First-principles data

compound & space group & method & result \\
\hline
GaCrIrO$_{6}$ & #102 & r²SCAN+U & modulus of the Cr atomic spin moment with SO coupling 2.10 Bohr magnetons; modulus of the Ir atomic spin moment with SO coupling 0.26 Bohr magnetons \\
Ti$_{2}$PdAuAl$_{2}$ & #187 & r²SCAN & modulus of the Ti atomic spin moment with SO coupling 0.68 Bohr magnetons; total spin moment (SOC included) 1.81 μB per formula unit \\
Eu$_{4}$P$_{2}$I$_{3}$ & #164 & r²SCAN+rVV10 & modulus of the Eu atomic spin moment with SO coupling 6.65 Bohr magnetons; total spin moment (SOC included) 26.92 μB per formula unit \\
Nb6V2W & P-1 & r²SCAN & modulus of the V atomic spin moment with SO coupling 1.35 Bohr magnetons \\